Simulation summary

* orthorhombic strontium platinum silicide (Sr4Pt3Si) (space group #25): r²SCAN Sr 4d contribution to N(EF) in states per eV per Sr atom 0.29, Pt 5d contribution to N(EF) in states per eV per Pt atom 0.16, Si 3p contribution to N(EF) in states per eV per Si atom 0.80
* cubic V-Cr-Mn compound V2CrMn (space group #216): r²SCAN V 3d contribution to N(EF) in states per eV per V atom 0.74, Cr 3d contribution to N(EF) in states per eV per Cr atom 0.61, Mn 3d contribution to N(EF) in states per eV per Mn atom 0.29
* ScMg3 (space group Fm-3m): r²SCAN Sc 3d contribution to N(EF) in states per eV per Sc atom 1.22
* Y3ScPd4 (space group Pmmm): r²SCAN Y 4d contribution to N(EF) in states per eV per Y atom 0.67, Sc 3d contribution to N(EF) in states per eV per Sc atom 0.77, Pd 4d contribution to N(EF) in states per eV per Pd atom 0.17
* PtAu2Zn8 (space group C2/m): r²SCAN Pt 5d contribution to N(EF) in states per eV per Pt atom 0.15, Au 5d contribution to N(EF) in states per eV per Au atom 0.053, Zn 3d contribution to N(EF) in states per eV per Zn atom 0.006
* orthorhombic Sc-Pd-In compound ScPd6In5 (space group #65): r²SCAN Sc 3d contribution to N(EF) in states per eV per Sc atom 0.58, Pd 4d contribution to N(EF) in states per eV per Pd atom 0.18, In 5s contribution to N(EF) in states per eV per In atom 0.070, In 5p contribution to N(EF) in states per eV per In atom 0.30
* orthorhombic zirconium selenide (Zr2Se) (space group #58): r²SCAN Zr 4d contribution to N(EF) in states per eV per Zr atom 0.80, Se 4p contribution to N(EF) in states per eV per Se atom 0.053
* cubic Hf-Cu-Zn compound Hf2CuZn (space group #225): r²SCAN Hf 5d contribution to N(EF) in states per eV per Hf atom 1.20, Cu 3d contribution to N(EF) in states per eV per Cu atom 0.26, Zn 3d contribution to N(EF) in states per eV per Zn atom 0.027
* orthorhombic lanthanum silver arsenide (LaAgAs2) (space group #57): r²SCAN La 5d contribution to N(EF) in states per eV per La atom 0.062, La 4f contribution to N(EF) in states per eV per La atom 0.030, Ag 4d contribution to N(EF) in states per eV per Ag atom 0.029, As 4s contribution to N(EF) in states per eV per As atom 0.007, As 4p contribution to N(EF) in states per eV per As atom 0.12
* rhombohedral Sm-Au-Al compound SmAu3Al7 (space group #167): r²SCAN Sm 5d contribution to N(EF) in states per eV per Sm atom 0.29, Au 5d contribution to N(EF) in states per eV per Au atom 0.036, Al 3p contribution to N(EF) in states per eV per Al atom 0.15
* trigonal Hf-Nb-Co compound HfNb3Co8 (space group #156): r²SCAN Hf 5d contribution to N(EF) in states per eV per Hf atom 0.57, Nb 4d contribution to N(EF) in states per eV per Nb atom 0.79, Co 3d contribution to N(EF) in states per eV per Co atom 0.68
* tetragonal lanthanum yttrium silver antimonide (LaYAg2Sb4) (space group #99): r2SCAN+rVV10 La 5d contribution to N(EF) in states per eV per La atom 0.16, La 4f contribution to N(EF) in states per eV per La atom 0.062, Y 4d contribution to N(EF) in states per eV per Y atom 0.15, Ag 4d contribution to N(EF) in states per eV per Ag atom 0.043, Sb 5s contribution to N(EF) in states per eV per Sb atom 0.021, Sb 5p contribution to N(EF) in states per eV per Sb atom 0.26